Simulation summary

With r2SCAN meta-GGA, we obtain for cubic NiRhAl2 [Fm-3m] a theoretical electronic band gap of 0.0 eV.

With HSE06 hybrid DFT, we obtain for rhombohedral Li2AgLaBr6 [R3] a theoretical electronic band gap of 4.6 eV.

With BEEF-vdW, we obtain for tetragonal Ti2Cd [I4/mmm] (at the lattice parameters of Ti2Ir) a theoretical electronic band gap of 0.0 eV.

Calculations on tetragonal LiBaSH [P4/nmm] with HSE06 hybrid DFT yield a theoretical electronic band gap of 3.1 eV.